DFT results

[PW91] cubic perovskite CdCsF3 (Pm-3m): volume of the conventional unit cell (5 atoms) = 93.47 Å³
[r2SCAN meta-GGA] Tc2ReN (P-6m2): cell volume V (4 atoms) = 48.00 Å³, volume per atom = 12.00 Å³